Calculated properties

Ca2CuGe (space group P21/m) by r²SCAN -> volume per atom 24 Å³ per atom
rhombohedral C2La4S (space group R-3m) by r2SCAN+rVV10 -> mean ε2 over 800–2500 nm (interband only, no Drude term) 11
HfPtZn (space group Cmcm), neutral Zn vacancy, Zn-rich by r²SCAN -> defect formation enthalpy ΔHf 1.3 eV
pyrite-type N2Pt, uniaxially strained by -1.5% along [001] by GGA-PBEsol -> lowest zone-centre optic mode frequency (negative when imaginary) 181.6 cm-1, ⟨ε∞⟩ 17.77, long-wavelength index of refraction (isotropic average) 4.215
cubic N4ScTi3 (space group Pm-3m) by r²SCAN -> heat of formation -2.0 eV/atom
monoclinic FePO4 (space group P21/c) by r2SCAN + spin-orbit coupling -> magnetocrystalline anisotropy energy per unit volume 0.10 MJ/m³, magnetocrystalline anisotropy energy 0.052 meV per magnetic atom
orthorhombic BaCuInSn2 (space group Imm2) by r²SCAN -> unscreened Drude ħω_p 3.99 eV, smallest eigenvalue of the unscreened plasma frequency tensor 3.13 eV, lowest bulk plasmon energy 11.51 eV, localised surface plasmon Q factor (−ε1/ε2) for 633 nm light 0.01, fraction of incident sunlight absorbed by an opaque specimen 39 %, luminous transmittance of a 10 nm thick film 19 %
Ca2SnS4 (space group Cmmm) by r2SCAN+rVV10 -> EFG tensor eigenvalue Vzz for Ca -1.27 ×10²¹ V/m², asymmetry parameter of the electric field gradient at Ca 0.60, absolute value of the nuclear quadrupole coupling constant of calcium 1.26 MHz, highest zero-field quadrupole resonance frequency of the Ca nuclei 0.259 MHz, EFG tensor eigenvalue Vzz for Sn 1.94 ×10²¹ V/m², asymmetry parameter of the electric field gradient at Sn 0.39
trigonal NiO6SbSc2 (space group P-31m) by r2SCAN+U+rVV10 -> volume per atom 12 Å³ per atom
B19 VPt (space group Pmma), -1.6% uniaxial strain along [010] by MGGAC -> electronic DOS in a window of about ±0.2 eV centered on the Fermi energy 1.006 states/eV per atom, ⟨vF⟩ 3.288 10⁵ m/s
orthorhombic BaP2SrZn (space group Cmc2_1) by r2SCAN+rVV10 -> elastic stiffness constant C44 25.8 GPa, elastic stiffness constant C55 38.7 GPa, elastic stiffness constant C66 40.8 GPa
Na4NpO5 (space group I4/m) by r2SCAN+rVV10 -> maximum local moment m_max 0.98 μ_B, net magnetization 0.00 T, energy of the lowest non-ferromagnetic order relative to the ferromagnetic state -3 meV per magnetic atom
tetragonal MgPt7Si2 (space group I4/mmm) by r²SCAN -> Re εr at 633 nm wavelength -2.9, imaginary dielectric function ε2(633 nm) 24
trigonal Ta2Te8VW (space group P3m1), (0001) biaxial strain, ε = +1.6% by HSE -> maximum site-projected spin moment 1.525 μ_B
monoclinic As2O4Sn (space group P2_1/c) by r²SCAN -> electron occupation of the 5s subshell per tin atom 1.7, occupied Sn 5s band center relative to the valence band maximum -4.12 eV, electron occupation of the 5p subshell per tin atom 1.1, occupied Sn 5p band center relative to the valence band maximum -3.46 eV, electron occupation of the 4s subshell per arsenic atom 1.3, occupied As 4s band center relative to the valence band maximum -8.01 eV
orthorhombic CdCu2S2SnTe2 (space group Fmm2), F_Te defect, growth conditions most conducive to defect formation by r2SCAN+rVV10 with HSE06 band edges -> E_f(q = +1, EF = E_VBM) 0.74 eV, E_f(q = -1, EF = E_VBM) 1.20 eV
Zr2Ni4AlSb (space group P-3m1) by r²SCAN -> imaginary dielectric function ε2 (interband only) at 0.5 eV 29, imaginary dielectric function ε2 (interband only) at 0.75 eV 23, imaginary dielectric function ε2 (interband only) at 1 eV 26, imaginary dielectric function ε2 (interband only) at 1.25 eV 18, imaginary dielectric function ε2 (interband only) at 1.5 eV 12, imaginary dielectric function ε2 (interband only) at 2 eV 17
film of cubic K2PdCl6 (111) on hexagonal ZnO (0001)A by r2SCAN+rVV10 -> work of separation 1.02 J/m2, shortest film–substrate distance 2.45 angstrom, interface dipole barrier 0.535 eV
monoclinic Cu2GeS3 by r²SCAN -> bulk modulus B0 82 GPa
tetragonal CsPb2Br5 (space group I4/mcm), on the r2SCAN+rVV10 structure by mBJ -> calculated smallest direct gap 4.03 eV
Na3Ce2CrS6 (space group C2/m) by r²SCAN -> average QTAIM charge of Na 0.86 e, average QTAIM charge of Ce 1.86 e, average QTAIM charge of Cr 1.44 e, average QTAIM charge of S -1.29 e
orthorhombic Al5As4P (space group Imm2) by PET-MAD-S 1.6 (machine-learned potential) -> ΘD (elastic) 406.1 K
cubic Cu2P (space group Fm-3m) by r²SCAN -> shortest Cu–P bond length 2.36 angstrom
D019 Fe3Ga by GGA-PBEsol -> ρa(300 K) 46 μΩ·cm, electrical resistivity along the c axis at 300 K 28 μΩ·cm